Crystal; System; Method; Remark; Electron barrier [eV]; Hole barrier [eV]
TiSi(010)/Si(110) interface with interstitial H; 1.59×10¹⁴ per cm²; r2SCAN meta-GGA; "an idealized interface; this method failed its lab check"; 0.35; 0.43